Computed values

Crystal	Symmetry	Case	Theory	Ir isomer shift δ (vs. Ir metal) [mm/s]
orthorhombic La2Mg4NiIr	Amm2, No. 38	193Ir Mössbauer effect	r²SCAN	1.83
La4RuIr	Cmmm	193Ir Mössbauer spectrum	r²SCAN	3.62
tetragonal SrIrGa	P4/nmm, No. 129	193Ir Mössbauer effect	r²SCAN	-0.16
Sr2AgIrO6	P-1	193Ir Mössbauer spectrum	r²SCAN	0.95